Simulation summary

According to DFT (PBEsol), TaAg3 (space group Pm-3m) has a cell volume V (4 atoms) of 68.60 Å³.